## tetragonal Ba₂HfTiO₆ (barium hafnium titanium oxide) (P4mm, tetragonal)
r²SCAN with the gap of HSE06, with independent particles results
film's extinction coefficient k at 633 nm: 0.00
film's refractive index n at 633 nm: 2.14